{"compound": "Hf6PdSn2", "space_group": "P-62m", "method": "r2SCAN", "interband imaginary permittivity ε″ at 0.5 eV": 46, "interband imaginary permittivity ε″ at 0.75 eV": 26, "interband imaginary permittivity ε″ at 1 eV": 21, "interband imaginary permittivity ε″ at 1.25 eV": 19, "interband imaginary permittivity ε″ at 1.5 eV": 26, "interband imaginary permittivity ε″ at 2 eV": 20}
{"compound": "ScMg2Au3", "space_group": "P-3m1", "method": "r2SCAN", "interband imaginary permittivity ε″ at 3 eV": 8.0, "interband imaginary permittivity ε″ at 5 eV": 4.7}
{"compound": "Ba2Pd3InSn4", "space_group": "P-4m2", "method": "r2SCAN", "interband imaginary permittivity ε″ at 3 eV": 8.3, "interband imaginary permittivity ε″ at 5 eV": 6.5}
{"compound": "Al4RuCo3", "space_group": "P4/mmm, No. 123", "method": "r2SCAN", "interband imaginary permittivity ε″ at 0.5 eV": 50, "interband imaginary permittivity ε″ at 0.75 eV": 30, "interband imaginary permittivity ε″ at 1 eV": 27, "interband imaginary permittivity ε″ at 1.25 eV": 22, "interband imaginary permittivity ε″ at 1.5 eV": 19, "interband imaginary permittivity ε″ at 2 eV": 16}
{"compound": "LaYAu", "space_group": "Amm2", "method": "r2SCAN", "interband imaginary permittivity ε″ at 3 eV": 8.3, "interband imaginary permittivity ε″ at 5 eV": 5.2}
{"compound": "PtRh3Sr2Sb4", "space_group": "P-4m2, No. 115", "method": "r2SCAN", "interband imaginary permittivity ε″ at 3 eV": 6.4, "interband imaginary permittivity ε″ at 5 eV": 7.1}
{"compound": "PdTeS", "space_group": "P3m1, No. 156", "method": "r2SCAN+rVV10", "interband imaginary permittivity ε″ at 3 eV": 8.4, "interband imaginary permittivity ε″ at 5 eV": 2.5}
{"compound": "Ir2NiMgB", "space_group": "P4/mmm, No. 123", "method": "r2SCAN", "interband imaginary permittivity ε″ at 3 eV": 16, "interband imaginary permittivity ε″ at 5 eV": 7.6}